Compound  Symmetry  Theory  Result
BaCr$_2$TiO$_6$ (barium chromium titanium oxide)  Cmcm  r2SCAN+U  max. atomic moment 2.41 μ_B; saturation magnetisation μ_0M_s 0.00 T; magnetic energy difference ΔE = E$_{other}$ − E$_{FM}$ (lowest-energy other order) -20.2 meV per magnetic atom
Mn$_2$Fe$_2$GeAs  Pmma  r²SCAN  max. atomic moment 3.77 μ_B; saturation magnetisation μ_0M_s 0.71 T; absolute spin polarisation at the Fermi level 19 %; magnetic energy difference ΔE = E$_{other}$ − E$_{FM}$ (lowest-energy other order) -77 meV per magnetic atom
FeTiSnO$_6$ (iron titanium tin oxide)  P2$_1$/c  r2SCAN+U+rVV10  max. atomic moment 3.88 μ_B; saturation magnetisation μ_0M_s 0.06 T; magnetic energy difference ΔE = E$_{other}$ − E$_{FM}$ (lowest-energy other order) -214 meV per magnetic atom
intermetallic Mg$_2$HfV  I4/mmm  r²SCAN  max. atomic moment 2.26 μ_B; saturation magnetisation μ_0M_s 0.00 T; absolute spin polarisation at the Fermi level 0.00 %; magnetic energy difference ΔE = E$_{other}$ − E$_{FM}$ (lowest-energy other order) -214 meV per magnetic atom